Calculations on Li12BiNb3O16 (space group R3m) with DFT (r2SCAN) yield a cell volume (hexagonal axes) of 912.0 Å³ and a number of formula units Z of 3.
With MACE-MPA-0 (machine-learned potential), we obtain for AgAu$_5$In$_2$ (space group Pmm2, #25) a cell volume of 151.6 Å³ and a number of formula units Z of 1.